Q: What does r2SCAN meta-GGA give for O3SeY3 (space group R-3, No. 148)?
A: The highest lattice vibrational frequency is 557 cm^-1, the highest zone-center longitudinal optical phonon frequency is 554 cm^-1, the mean vibrational frequency is 270 cm^-1, the Debye temperature from the mean phonon frequency is 518 K, the largest frequency gap in the phonon band structure is 42 cm^-1 and the ZPE is 50.2 meV/atom.

Q: What does r2SCAN+rVV10 give for Ge3SnTe4 (space group Pmmm, No. 47) (remark: may be too low, without LO-TO splitting)?
A: The highest lattice vibrational frequency is 162 cm^-1.